| Formula | Space group | Functional | Remark | Total spin moment per formula unit [μB] |
|---|---|---|---|---|
| La2ZnPdO6 | P21/c | DFT-PBE | - | 0.00 |
| Fe2MnO10Sb2 | C2, no. 5 | r2SCAN+U | the magnetic order is undecided | 0.00 |
| vanadium monoxide | Pmmn, no. 59 | r2SCAN+U | - | 0.00 |
| N6ScZr5 | C2/m, no. 12 | DFT-PBEsol | - | 0.00 |
| AlLa3Ni | P42/mnm, no. 136 | DFT-r2SCAN | - | 1.11 |
| bismuth chromite | R32, no. 155 | r2SCAN+rVV10 | another spin order may be lower | 3.0 |
| luzonite AlAs4Ga3 | P-43m, no. 215 | r2SCAN+rVV10 | - | 0.00 |
| vanadium ditelluride | R3m, no. 160 | r2SCAN+D3(BJ) | other calculations of this phase find no net moment | 1.01 |
| CuNiSn2 | Pmma, no. 51 | DFT-r2SCAN | - | 0.00 |
| Ge6LiRb7Si2 | Pa-3, no. 205 | DFT-r2SCAN | - | 0.00 |
| BeCl4K2 | I-42m, no. 121 | r2SCAN+rVV10 | - | 0.00 |
| BiIn7S48Sb24 | Cm, no. 8 | HSE06+D3 | - | 0.00 |
| NaCl-type PPa | - | DFT-r2SCAN | - | 0.00 |
| BIr3Rh3Y2 | R3m, no. 160 | DFT-r2SCAN | - | 0.00 |
| Cd3Pr2Sb4 | P-3m1, no. 164 | r2SCAN+rVV10 | 4f moments left out | 0.00 |
| O4Pb3Tl | P4mm, no. 99 | DFT-r2SCAN | - | 0.00 |